Computed values

We ran MACE-MPA-0 (machine-learned potential) on SbSr2 in No. 139 and found that its unit cell volume (Z = 4) is 453.6 Å³.
When As3Ho2O12Tl in No. 88 is calculated with r²SCAN+rVV10, the volume of the unit cell (Z = 4) is 822.2 Å³ and the volume per atom is 11.42 Å³.
When K2HgMnCl6 in I4/m is calculated with r²SCAN+U, the unit cell volume (Z = 2) is 528.0 Å³ and the volume per atom is 26.40 Å³.
We ran HSE06 on CoMoSi in No. 62 and found that its unit cell volume is 146.2 Å³ and its number of formula units Z is 4.
When As5In7Te3 in No. 8 is calculated with r²SCAN+rVV10, the conventional cell volume is 914.4 Å³ and the number of formula units Z is 2.
When C6H18Cl4N2Pt in No. 14 is calculated with r²SCAN+rVV10, the unit cell volume (62 atoms) is 622.5 Å³.
We ran r²SCAN+rVV10 on GeAsSe in Pnna and found that its cell volume (Z = 8) is 616.8 Å³.
When Sn3Ge4Si in C2 is calculated with r²SCAN+rVV10, the volume of the unit cell (32 atoms) is 841.9 Å³.
We ran r²SCAN on LiTa2AsTe2 in P63/mmc and found that its unit cell volume (Z = 2) is 249.5 Å³.
We ran PET-OMat-S (machine-learned potential) on Al4PN3 in P-43m and found that its unit cell volume is 102.8 Å³ and its number of atoms in the cell is 8.
We ran PBEsol on Fe3MnNi12 in No. 123 and found that its unit cell volume (16 atoms) is 170.7 Å³.
We ran BLYP on I6SnTlY in No. 149 and found that its volume of the conventional unit cell is 465.0 Å³ and its number of atoms in the cell is 9.